Computed values

r2SCAN meta-GGA run on full-Heusler Ni2HfSn finished: resistivity rise at 300 K = 0.35 % per K, resistivity at 77 K = 7.7 μΩ cm, resistivity of 8nm wire along best of three axes at 300 K = 51 μΩ cm, current weighted mean free path at 300 K = 4.1 nm, Drude lifetime at 300 K = 7.6 fs, electronic thermal conductivity by Wiedemann Franz at 300 K = 20 W/(m K)
r2SCAN with HSE06 band edges run on Mg6ZrO8 (Fm-3m), F on O's site, site 24e at 0.24 0 0, in the growth that favours it most (remark: further charges may be stable; The perfect crystal gains by a distortion that a defect or a carrier set off in another calculation, so it is probably unstable at 0 K, and these numbers are for the undistorted form) finished: formation energy with Fermi level at valence band top (charge +1) = -3.73 eV, formation energy with Fermi level at valence band top (charge 0) = 1.06 eV, formation energy with Fermi level at valence band top (charge -1) = 8.20 eV
HSE06 hybrid DFT run on K2U2HfS6 (C2/m, no. 12) finished: calculated band gap = 0.48 eV
r2SCAN meta-GGA run on Hf2TiFe2Pd2As4 (Pm, no. 6) finished: mean Bader charge (Hf) = 1.68 e, mean Bader charge (Ti) = 1.42 e, mean Bader charge (Fe) = 0.12 e, mean Bader charge (Pd) = -0.53 e, mean Bader charge (As) = -0.99 e
HSE06 hybrid DFT run on H4MnAs3NS6 (R3, no. 146) finished: energy of formation = -0.40 eV per atom
r2SCAN meta-GGA run on MgIr3B (R-3m, no. 166) finished: states at the Fermi level = 0.58 per eV per atom
PET-OMAD-S (machine-learned potential) run on ZrIrCu (Cmcm, no. 63) finished: volume = 16.0 Å³ per atom
r2SCAN meta-GGA run on HfNiCuAl (F-43m, no. 216) finished: plasma frequency = 3.91 eV, rms Fermi velocity = 4.63 ×10⁵ m/s, resistivity times mean free path = 15.4 ×10⁻¹⁶ Ω m²
r2SCAN meta-GGA run on ordered Hg0.5Cd0.5O (C2/m, no. 12) finished: energy above hull = 0.0 meV/atom, cohesive energy = 2.66 eV/atom, density = 8.83 g/cm³, formation energy with spin-orbit coupling = -0.863 eV/atom
r2SCAN+rVV10 run on C21H16O3 (P2_1, no. 4) finished: energy above hull = 189 meV/atom, cohesive energy = 5.33 eV/atom, density = 1.48 g/cm³
r2SCAN shifted to the HSE06 gap run on Ba4Sb6O19 (I23, no. 197) finished: onset of direct absorption at 10 per μm = 5.13 eV, direct absorption at 589 nm = 0.00 per μm, efficiency of an ideal solar cell 0.5 μm thick by direct absorption = 0.5 %
r2SCAN+rVV10 run on Ba3HfNb4O15 (P4bm, no. 100) finished: bulk modulus = 147 GPa